First-principles data

Compound	Space group	System	Theory	Result
orthorhombic RbI₂Br	#62	temperature: 300	r²SCAN+rVV10	lattice thermal conductivity in its best direction at 300 K by the Boltzmann equation in r2SCAN 0.38 W/(m K); mean lattice thermal conductivity with one isotope of each element at 300 K by the Boltzmann equation in r2SCAN 0.33 W/(m K); mean width of the phonons, as a share of their frequency, in r2SCAN with dispersion forces at 300 K 6.3 %; share of the lattice thermal conductivity that is tunnelling between modes in r2SCAN with dispersion forces at 300 K 31 %; share of the heat-carrying phonons' scattering that is by four-phonon collisions at 300 K by the Boltzmann equation in r2SCAN 13 %; free path beyond which half of the heat is carried at 300 K by the Boltzmann equation in r2SCAN 6.0 nm
rhombohedral zinc carbodiimide (ZnCN₂)	#160	temperature: 300	DFT-r2SCAN	lattice thermal conductivity in its best direction at 300 K by the Boltzmann equation in r2SCAN 14.32 W/(m K); lattice thermal conductivity in r2SCAN at 300 K in the worst direction 8.36 W/(m K); ratio of the lattice thermal conductivity in r2SCAN at 300 K in the best direction to that in the worst 1.7; mean lattice thermal conductivity with one isotope of each element at 300 K by the Boltzmann equation in r2SCAN 10.59 W/(m K); mean width of the phonons, as a share of their frequency, at 300 K by the Boltzmann equation in r2SCAN 1.8 %; free path beyond which half of the heat is carried at 300 K by the Boltzmann equation in r2SCAN 46.3 nm